First-principles data

We ran DFT-r2SCAN on orthorhombic intermetallic LaTh3Al8 (No. 59) and found that its volume of the unit cell is 1142 Å³, its number of atoms in the cell is 48 and its volume per atom is 23.80 Å³.
When orthorhombic intermetallic Y3Cu6Sn5 (No. 71) is calculated with DFT-r2SCAN, the unit-cell volume (28 atoms) is 539.8 Å³.
We ran revTPSS on orthorhombic intermetallic Nb2WMo (No. 71) and found that its unit cell volume is 131.6 Å³ and its number of formula units Z is 2.
We ran DFT-PBEsol on Ge4Ir4Sb2S7 (Cmc21) and found that its cell volume V (68 atoms) is 1225 Å³ and its volume per atom is 18.02 Å³.